We ran r2SCAN+rVV10 on the (10-1) surface of triclinic C6H12Ga4O18P6 (P-1) (top layer a half-occupied layer of O, then a half-occupied layer of H, a half-occupied layer of H, a half-occupied layer of O and CO) and found that its shift of the outer O atoms toward the vacuum, relative to the slab midplane is 0.01 angstrom.
We ran HSE06 on tetragonal KLa5S8 (I-4) and found that its computed E_gap is 2.9 eV.